compound	symmetry	functional	result
CuZn2WAs4	I-42m	DFT (PBEsol)	unit cell volume 348.1 Å³; number of atoms in the cell 16; volume per atom 21.75 Å³
trigonal Eu₆N₃Br₂F	P3̄m1	DFT (r2SCAN)	unit cell volume 248.0 Å³; number of atoms in the cell 12
rock-salt BaSe	Fm-3m	DFT (PBEsol)	unit cell volume (8 atoms) 284.7 Å³
trigonal PtNi₂	P3̄m1	DFT (PBE)	conventional cell volume 38.53 Å³; number of formula units Z 1
tetragonal HfZr₂SiO₈	P4̄m2	MACE-MPA-0 (machine-learned potential)	conventional cell volume (12 atoms) 133.6 Å³
tetragonal ScZr₂Mn	I4/mmm	DFT (r2SCAN)	unit cell volume (8 atoms) 170.6 Å³
hexagonal Sr₂YF₇	P6₃/mmc	DFT (r2SCAN)	conventional cell volume (20 atoms) 294.8 Å³
orthorhombic NbIrSi	Pnma	DFT (PBEsol)	cell volume (12 atoms) 175.6 Å³